## ScTiIrGa (P4mm, tetragonal)
r²SCAN results
mean interband ε2 from 800 to 2500 nm: 35

## La₂AgAu₃Ge₄ (P4̄m2, tetragonal)
r²SCAN results
mean interband ε2 from 800 to 2500 nm: 32